* Ag3 K2 Li1 O8 V2 (space group P-4), +2% (001) biaxial strain, out-of-plane dimension fixed: r2SCAN electron effective mass 0.95 m_e
* C6H24B2CrN2 (space group C2/c): r²SCAN+rVV10 electron effective mass 9.50 m_e